Computed values

At the r2SCAN+rVV10 shifted to the HSE06 gap level, RbNaCdSe2 (space group P3m1) shows a refractive index in the long-wavelength limit of 2.18, an electronic dielectric constant of 4.76, an index of refraction at 589 nm of 2.38, a zero-frequency electronic birefringence Δn(0) of 0.006, a 589 nm birefringence of 0.060 and a threshold energy for direct absorption of 1 per micrometer of 1.72 eV.